Simulation summary

C10H6CuN4O4 (space group P21/c) | r²SCAN+rVV10 | total spin moment: 1.0 μB per formula unit
Ir6Pb2Bi3S2 (space group R-3m) | DFT-r2SCAN | net magnetic moment: 0.00 μB per formula unit
BiNbSe4 (space group P21/c) | r²SCAN+rVV10 | total spin moment: 0.00 μB per formula unit
CaMg2Sn2 (space group I4/mmm) | DFT-r2SCAN | magnetic moment per formula unit: 0.00 μB
ScPd4AuGe (space group P4/mmm) | DFT-r2SCAN | magnetic moment: 0.00 μB per formula unit
MnMoSe3Te (space group Pm) | rev-vdW-DF2 (remark: another spin order may be lower) | net magnetic moment: 1.00 μB/formula unit
ZrNbVN3 (space group P6322) | HISS (remark: another spin order may be lower) | magnetic moment per formula unit: 0.84 μB
Cu5InO4 (space group I222) | DFT-r2SCAN | magnetic moment: 0.00 μB per formula unit
TaCCl (space group Pmmn) | r²SCAN+D4 | net magnetic moment: 0.00 μB/formula unit
CrPdPt3 (space group Cm) | DFT-r2SCAN (remark: another spin order may be lower) | magnetic moment per formula unit: 3.01 μB
LiPrOSe (space group P4/nmm) | DFT-PBE (remark: 4f moments left out) | magnetic moment per formula unit: 0.00 μB
La3Tl5 (space group Cmcm) | DFT-PBE | net magnetic moment: 0.00 μB/formula unit